DFT results

WRh2Al in P4/mmm, -1% biaxial strain in the (100) plane; SCAN; density of states within about 0.2 eV of the Fermi level: 0.237 states/eV per atom; mean Fermi velocity: 7.520 10⁵ m/s; mean in-plane stress, positive in tension: -6.115 GPa
NbTaSi2As2 in P4mm; DFT (r2SCAN); states at Fermi level with spin-orbit coupling: 0.20 per eV per atom
scheelite-type VYO4, +1% strain applied along the [001] axis; DFT (r2SCAN); lowest optical phonon at the zone centre (negative if imaginary): 149.8 cm⁻¹; mean electronic relative permittivity: 4.579; long-wavelength refractive index (mean over directions): 2.140; birefringence (extraordinary less ordinary index): -0.093; vs measured: unstrained VYO4 (tetragonal, I41/amd): refractive index 2.1 (single crystal, average index), size of the birefringence 0.23 (single crystal, at 589 nm)
TaZrB4 in P6/mmm; DFT (r2SCAN); resistivity times mean free path along worst axis: 9.96 ×10⁻¹⁶ Ω m²
BeMgSi2P4 in I-4, V_Be center; hybrid DFT (HSE06); transition level above valence band (+2/+1): 0.65 eV; transition level below conduction band (+2/+1): 1.32 eV; transition level above valence band (-1/-2): 1.05 eV; transition level below conduction band (-1/-2): 0.93 eV
YFe4B in P6/mmm; DFT (r2SCAN); magnetic moment: 1.40 μB per atom
ScLiO2 in I4_1/amd; DD-r2SCANH; theoretical band gap: 6.95 eV
Co2NbMg in Fm-3m; DFT (r2SCAN); absorption of a small sphere in water (400 to 700 nm): 9.6 μm²/μm³; absorption of a small sphere in water (700 to 1350 nm): 3.4 μm²/μm³
KSeO4 in P-1; optB88-vdW (remark: doubtful: it relaxed to a cell whose proportions differ from the given one's by over 8%); electron effective mass: 1.31 electron masses
Bi2S3O12 in C2/c; DFT (r2SCAN); energy above hull: 24 meV/atom; cohesive energy: 4.24 eV/atom; density: 4.56 g/cm³; formation energy with spin-orbit coupling: -1.375 eV/atom; vs measured: Bi2S3O12 (phase not stated): density 5.08 g/cm³, formation enthalpy -2544.3 kJ/mol (298 K)
Ta4GaGe in I422; hybrid DFT (HSE06); theoretical band gap: 0.00 eV
Ti4CaSiN3 in Cmcm; DFT (r2SCAN); density: 4.09 g/cm³; energy above competing phases: 47 meV/atom; cohesive energy: 5.92 eV/atom; states at Fermi level: 0.58 per eV per atom